Calculated properties

Crystal & Space group & Method & Remark & Result \\
\hline
MnFeSe2 & P-4m2 & r²SCAN+rVV10 & - & distance to the next valence band of its spin 0.01 eV \\
MoAmRa₂O₆ & Fmmm, #69 & r²SCAN+U & One compound that might be among its lowest competing phases, Am5Mo3O16 (structure by analogy, space group Pn-3n, with 96 atoms in its primitive cell), went uncalculated, so the energy above the hull may be too low & energy above hull 0.0 meV/atom \\
BaCr4S7 & P21/c & DFT-r2SCAN & - & electrons per atom (filled shells, Ba 5p) 6.0; band centre from the valence band top (filled shells, Ba 5p) -12.92 eV; electrons per atom (filled shells, Cr 3d) 4.7; band centre from the valence band top (filled shells, Cr 3d) -2.21 eV; electrons per atom (filled shells, S 3p) 4.8; band centre from the valence band top (filled shells, S 3p) -2.91 eV \\
SrPt2Sb2 & P4/nmm & DFT-r2SCAN & has imaginary modes; without LO-TO splitting & highest zone-center phonon frequency 178 cm⁻¹ \\